Simulation summary

Q: What does Stillinger-Weber (force field) give for CdHgSeTe (space group Pmm2, #25)?
A: The conventional cell volume (4 atoms) is 123.1 Å³.